DFT results

1. SnMoTe4 [Pmmn]: r2SCAN+rVV10 unit-cell volume 347.9 Å³, number of formula units Z 2